First-principles data

We ran r2SCAN+rVV10 on a fcc Co(110)/RbSmO₂(101̄4) junction and found that its shortest interfacial contact distance is 1.92 Å and its interface dipole potential step ΔV is 3.29 eV.